Simulation summary

crystal; symmetry; system; functional; remark; result
A15 Nb3Bi(321); -; -; DFT-r2SCAN; -; E_surf 1.89 J/m^2
In3TeS2; P-3m1; -; r2SCAN+D3(BJ); -; E_form -0.53 eV/atom
Ca2Ag3Ga4Al; P-4m2; point defect V_Ag^× (5-fold site), supercell of 30 atoms; v2-sregTM; -; average DOS within approximately ±0.4 eV of the Fermi level 0.452 states/eV per atom
calcite CaCO3; R-3c; -; DFT-r2SCAN; -; "mh (∥ ab) 2.6 m_0; hole mass parallel to the c-axis 7.5 m_0"
barium tellurite (BaTeO3); P21/m; -; DFT-r2SCAN; -; "Bader volume averaged over Ba sites 24.6 Å³; Bader volume averaged over Te sites 18.4 Å³; Bader volume averaged over O sites 16.9 Å³"
hexagonal diyttrium dioxide sulfide; -; -; r2SCAN+rVV10; -; "κL along a at 300 K (BTE, r2SCAN) 19.48 W/mK; BTE-calculated b-direction phonon thermal conductivity κph at 300 K in r2SCAN 19.48 W/mK; lattice thermal conductivity along [001] at 300 K obtained by solving the BTE with r2SCAN force constants 13.75 W/mK; r2SCAN BTE mean free path Λ50 at 50% thermal conductivity accumulation at 300 K 67.1 nm; isotopically pure average lattice thermal conductivity at 300 K (r2SCAN, BTE) 17.63 W/mK; relative weight of four-phonon processes in the scattering of heat-conducting phonons at 300 K (r2SCAN Boltzmann transport) 3.2 %"
Zr3Pd4Bi4; I-42m; T/K = 600; DFT-r2SCAN; -; "force from third-order IFCs as % of that from second-order IFCs at classical thermal displacements 22; percent of heat-carrying phonon scattering due to four-phonon processes 8; percent of lattice heat conduction due to interband phonon tunneling 4"
Y3Ni4Ge4; Immm; -; DFT-r2SCAN; -; "reflection dip wavelength λ_dip 440 nm; reflectivity at the bottom of the spectral dip 32 %"
Rb2SnAs2; Ibam; T/K = 300; r2SCAN+rVV10; -; "50% thermal conductivity accumulation frequency 30 cm-1; 90% thermal conductivity accumulation frequency 182 cm-1"
La5AuGa4Al15; I4mm; -; DFT-r2SCAN; -; "shortest Ga–Al bond length 2.50 Å; shortest Au–Al bond length 2.52 Å; shortest La–Al bond length 3.26 Å"
Cu3Te2; P-421m; -; DFT-r2SCAN; -; "reflection dip wavelength λ_dip 630 nm; reflectivity at the bottom of the spectral dip 22 %"
Pd3In7; Im-3m; -; DFT-r2SCAN; -; "average linear CTE at 100 K 11.6 ppm/°C; average linear CTE at 200 K 13.9 ppm/°C; average linear CTE at 300 K 14.4 ppm/°C; average linear CTE at 400 K 14.6 ppm/°C; average linear CTE at 500 K 14.7 ppm/°C; average linear CTE at 700 K 14.8 ppm/°C"
Zn3Sb6SeS2; Cm; -; B3LYP; -; theoretical band-gap energy 1.27 eV
Sr2ZnHfS5; Cmc21; -; DFT-r2SCAN; -; maximum polar-mode LO frequency ωLO 362 cm-1
Mn6SbO12; R-3; -; r2SCAN+U; without LO-TO splitting; ω_max(Γ) 744 cm-1
NiNb3(PO4)6; P1; -; r2SCAN+U; -; "E_hull 12 meV/atom; density ρ 3.22 g/cc"
CeTbSe2S; Cmcm; -; r2SCAN+rVV10; 4f levels left out; "density ρ 6.27 g/cc; net magnetic moment excluding Tb 4f moments 1 μB per formula unit"
C4H4O4Pb; P21/c; -; r2SCAN+rVV10; -; "number of electrons in occupied 2p states per C atom 2.5; centroid of the occupied C 2p PDOS (E_VBM = 0) -5.18 eV; number of electrons in occupied 2p states per O atom 4.7; centroid of the occupied O 2p PDOS (E_VBM = 0) -3.31 eV"
RhGeTe; Pbca; Br on Te's site, in the growth that favours it most; r2SCAN with HSE06 band edges; further charges may be stable; formation energy (EF = Eg/2) 0.89 eV
amorphous Ga2O3–In2O3–ZnO (31.2 mol% Ga2O3, 25 mol% In2O3, 43.8 mol% ZnO); -; -; r2SCAN with HSE06's shift; a learned potential made the glass; refractive index at 633 nm 2.008
Ti5CuSb2(100); I4/mcm; top layer Ti, then Sb; DFT-r2SCAN; -; E_surf 1.38 J/m^2
Cs3CdGe2Br9; P-3m1; -; r2SCAN+rVV10; -; "electric field gradient (EFG) Vzz at cadmium nuclei -0.056 ×10²¹ V/m²; Cd quadrupolar asymmetry parameter ηQ 0.00; electric field gradient (EFG) Vzz at germanium nuclei -0.087 ×10²¹ V/m²; Ge quadrupolar asymmetry parameter ηQ 0.00; absolute value of eQV_zz/h at the germanium nucleus 0.414 MHz; highest Ge NQR frequency 0.069 MHz"
gallium monotelluride (GaTe); R-3m; two-dimensional crystal, 2-layer; r2SCAN+D3(BJ); -; cleavage energy Ecl 0.26 J/m^2
SrHgI2; R-3m; -; r2SCAN+rVV10; -; electron eff. mass (ab plane) 0.59 m_0
La6WO12; R-3; p-type transport; r2SCAN+SOC; The holes are so heavy that they may hop rather than move in bands, which the calculation assumes; "thermopower at 300 K for a doping level of 1e+18 cm⁻³ 790 uV/K; thermopower at 300 K for a doping level of 1e+19 cm⁻³ 592 uV/K; thermopower at 300 K for a doping level of 1e+20 cm⁻³ 394 uV/K; thermopower at 300 K for a doping level of 1e+21 cm⁻³ 197 uV/K"
a-Al2O3–ReW interface; -; -; r2SCAN with HSE06 band edges; "a learned potential made the glass; doubtful"; p-SBH 4.336 eV
Bi2AsN; P4/mmm; -; DFT-PBEsol; -; "average DOS within approximately ±0.2 eV of the Fermi level 0.229 states/eV per atom; Hill shear modulus 45.74 GPa; Young's modulus E in the Hill approximation 117.0 GPa; c11 147.5 GPa; c12 83.90 GPa; c13 31.95 GPa"
LaAgO3; R-3c; -; DFT-r2SCAN; -; magnetization M 0.00 μB/atom
TiSe2; R-3m; -; r2SCAN+rVV10; -; "Bader partial charge averaged over Ti sites 1.71 e; Bader partial charge averaged over Se sites -0.86 e"
Y2Mn3Si; R-3m; double counting: fixed, kelvin: 600; r2SCAN+DMFT at 600 K with a fixed double counting, paramagnetic; -; "PM-state E_gap (DMFT) 0.0 eV; largest dynamically screened local magnetic moment along a single axis in the paramagnetic phase (DMFT) 2.67 μB; largest equal-time local moment along one axis in DMFT 3.11 μB"
Na3Np2PuSe6; C2/m; -; r2SCAN+rVV10; -; "Bader partial charge averaged over Na sites 0.86 e; Bader partial charge averaged over Np sites 1.79 e; Bader partial charge averaged over Pu sites 1.69 e; Bader partial charge averaged over Se sites -1.31 e"
Sr3Y2Sb4; Pmc21; -; DFT-r2SCAN; -; magnetization M 0.00 μB/atom